Calculated properties

When TaRu3 [Pm-3m] is calculated with DFT (r2SCAN), the unit cell volume (Z = 1) is 58.04 Å³.

We ran DFT (PBEsol) on Y5Ni2 [C2/c] and found that its unit cell volume (Z = 4) is 683.8 Å³.

We ran PBEsol+U on BeCdO2 [I-42d] and found that its unit cell volume is 166.1 Å³ and its number of formula units Z is 4.

When WRh3 [P63/mmc] is calculated with DFT (LDA), the unit cell volume (8 atoms) is 109.1 Å³.

When Mg3In2Cl8 [C2/m] is calculated with r2SCAN+rVV10, the unit cell volume (Z = 2) is 698.1 Å³ and the volume per atom is 26.85 Å³.

We ran DFT (r2SCAN) on In2AlBP4 [Cm] and found that its unit cell volume (Z = 2) is 327.7 Å³ and its volume per atom is 20.48 Å³.

We ran DFT (PBEsol) on BaSrYNbO6 [I-4] and found that its unit cell volume (20 atoms) is 286.4 Å³.

When CsTlO2 [C2/m] is calculated with hybrid DFT (HSE06), the unit cell volume (Z = 2) is 145.0 Å³.

When Na4MgGa10Ge(N3)4N12 [Cmc21] is calculated with DFT (r2SCAN), the unit cell volume (160 atoms) is 1925 Å³.

When NaCuSi [P63/mmc] is calculated with PET-MAD-S 1.6 (machine-learned potential), the unit cell volume is 122.8 Å³ and the number of atoms in the cell is 6.

When C14H8CuF4O5 [P-1] is calculated with r2SCAN+rVV10, the unit cell volume is 676.5 Å³ and the number of atoms in the cell is 64.

When LuTaS4 [C2/c] is calculated with PET-MAD-S 1.6 (machine-learned potential), the unit cell volume is 502.9 Å³ and the number of formula units Z is 4.

When In2PSb [P-4m2] is calculated with DFT (PBE), the unit cell volume is 124.9 Å³, the number of formula units Z is 1 and the volume per atom is 31.22 Å³.

When Pt2PbSi [Pmc21] is calculated with PET-MAD-S 1.6 (machine-learned potential), the unit cell volume (8 atoms) is 157.5 Å³ and the volume per atom is 19.68 Å³.

When B1 ZrN is calculated with WC, the unit cell volume is 95.35 Å³ and the number of formula units Z is 4.

We ran r2SCAN+U on Mn2PdF6 [P-31m] and found that its unit cell volume is 118.1 Å³ and its number of formula units Z is 1.

We ran DFT (r2SCAN) on Fe9S8 [Fm-3m] and found that its unit cell volume is 1153 Å³ and its number of atoms in the cell is 68.

We ran PET-OMat-S (machine-learned potential) on HfZrMoNi [P4mm] and found that its unit cell volume is 69.47 Å³ and its number of atoms in the cell is 4.

When MgHg2S3 [Imm2] is calculated with r2SCAN+rVV10, the unit cell volume (12 atoms) is 293.6 Å³ and the volume per atom is 24.47 Å³.

We ran r2SCAN+rVV10 on HgBe4SSe4 [R3m] and found that its unit cell volume (hexagonal axes) is 554.4 Å³ and its number of formula units Z is 3.

We ran GFN1-xTB (tight binding) on wurtzite InP [P63mc] and found that its unit cell volume (4 atoms) is 106.8 Å³.

We ran PBE+D3 on BaH2 [Pnma] and found that its unit cell volume is 214.2 Å³, its number of formula units Z is 4 and its volume per atom is 17.85 Å³.

When HfSi5N8 [F-43m] is calculated with GFN1-xTB (tight binding), the unit cell volume is 541.5 Å³ and the number of atoms in the cell is 56.

We ran DFT (PBEsol) on C2GeSi5 [Cm] and found that its unit cell volume is 241.0 Å³, its number of formula units Z is 2 and its volume per atom is 15.06 Å³.

We ran hybrid DFT (HSE06) on BaO4 [C2/c] and found that its unit cell volume (Z = 4) is 283.2 Å³ and its volume per atom is 14.16 Å³.

When chalcopyrite CuAlS2 [I-42d] is calculated with MACE-MPA-0 (machine-learned potential), the unit cell volume (16 atoms) is 301.2 Å³ and the volume per atom is 18.82 Å³.

We ran DFT (LDA) on WMoS4 [Pm] and found that its unit cell volume is 101.7 Å³, its number of formula units Z is 1 and its volume per atom is 16.96 Å³.

When Pt2Ga2O7 [C2/m] is calculated with DFT (r2SCAN), the unit cell volume (Z = 4) is 585.6 Å³.

We ran DFT (PBE) on rock-salt LiBr [Fm-3m] and found that its unit cell volume is 167.4 Å³ and its number of formula units Z is 4.

We ran DFT (r2SCAN) on K2Zn2(SO4)3 [P213] and found that its unit cell volume is 975.8 Å³ and its number of atoms in the cell is 76.

When Tl2Si2O5 [Fm-3m] is calculated with DFT (r2SCAN), the unit cell volume (144 atoms) is 2998 Å³.

We ran DFT (PBEsol) on CaNiO2 [Cmcm] and found that its unit cell volume is 190.8 Å³, its number of formula units Z is 4 and its volume per atom is 11.92 Å³.